{"compound": "Pd on Rh(100), at 400 K and 0.02 ML/s", "method": "VASP (PBE)", "terrace diffusion barrier [eV]": 0.694, "log10 of the number of islands per cm²": 12.31, "exposed seed fraction at a nominal coverage of 1 ML [%]": 13.7, "atoms incorporated in the seed via site exchange [%]": 0.0}